Q: What does MACE-MPA-0 (machine-learned potential) give for Li$_3$Zn in Fm-3m?
A: The unit cell volume (Z = 4) is 266.7 Å³.

Task: estimate the r²SCAN+rVV10 result for Sb$_3$Te$_2$S$_2$ in C2/m.
Answer: cell volume (Z = 2) 414.1 Å³

Q: What does PBE+U give for MnCo$_2$B$_2$O$_6$ in Pnnm?
A: The volume of the conventional unit cell (22 atoms) is 220.7 Å³.

Task: estimate the vdW-DF3-opt2 result for NiPt in Pm-3m.
Answer: conventional cell volume 25.83 Å³ and number of formula units Z 1

Task: estimate the r²SCAN+rVV10 result for SiO$_2$ in I-42d.
Answer: unit cell volume 172.6 Å³ and number of formula units Z 4

Q: What does r²SCAN give for Ba2Cd6BiSb in Amm2?
A: The unit cell volume is 596.9 Å³, the number of atoms in the cell is 20 and the volume per atom is 29.85 Å³.

Q: What does LDA give for Sn4SSe3 in Pm?
A: The unit-cell volume is 199.7 Å³ and the number of atoms in the cell is 8.

Q: What does r²SCANh give for LiMgVO$_4$ in Cmcm?
A: The cell volume V (28 atoms) is 297.1 Å³.